compound, space group, theory, result
YbAl2Si2, P-3m1, r²SCAN, unit cell volume 100.5 Å³; number of atoms in the cell 5
LiZr2Ag2Al, P4/mmm, r²SCAN, unit cell volume 108.2 Å³; number of formula units Z 1